First-principles data

Within Boltzmann equation in r2SCAN+rVV10, with Hg's mass set to 112.4, ordered Hg0.2Cd0.8Te (space group #160) (temperature: 300, mass of: Hg, mass: 112.4) is found to have a coherence fraction κC/(κP + κC) at 300 K from r2SCAN BTE calculations with one element's mass modified of 8.10 %, a relative weight of four-phonon processes in the scattering of heat-conducting phonons at 300 K after changing the mass of one atomic species (r2SCAN Boltzmann transport) of 38.2 %, a mean free path Λ50 at which the normalized cumulative κ_lat reaches 0.5 (r²SCAN BTE, one element's mass modified, T = 300 K) of 29.5 nm, a r2SCAN phonon thermal conductivity in the a direction at 300 K from Boltzmann transport theory with one element's mass artificially altered of 1.82 W/mK, a r2SCAN lattice thermal conductivity κ_lat in the b direction at 300 K from the Boltzmann transport equation with one element's mass altered of 1.82 W/mK and a κph ∥ c (300 K, phonon BTE, DFT-r2SCAN, modified mass for one element) of 1.61 W/mK.

ordered Mg0.25Hg0.25Cd0.5S (space group #121) (temperature: 300, mass of: S, mass: 79.0) was studied in Boltzmann equation in r2SCAN+rVV10, with S's mass set to 79, where its coherence fraction κC/(κP + κC) at 300 K from r2SCAN BTE calculations with one element's mass modified equals 6.13 %, its relative weight of four-phonon processes in the scattering of heat-conducting phonons at 300 K after changing the mass of one atomic species (r2SCAN Boltzmann transport) equals 28.4 %, its mean free path Λ50 at which the normalized cumulative κ_lat reaches 0.5 (r²SCAN BTE, one element's mass modified, T = 300 K) equals 45.9 nm, its r2SCAN phonon thermal conductivity in the a direction at 300 K from Boltzmann transport theory with one element's mass artificially altered equals 1.93 W/mK, its r2SCAN lattice thermal conductivity κ_lat in the b direction at 300 K from the Boltzmann transport equation with one element's mass altered equals 1.93 W/mK and its κph ∥ c (300 K, phonon BTE, DFT-r2SCAN, modified mass for one element) equals 1.70 W/mK.